Compound; Space group; Case; Theory; Onset of empty d states above E_C in HSE06-based G0W0 [eV]
HgNi3SbO8; R-3m; start: HSE06; spin-polarised G0W0 from HSE06; 0.00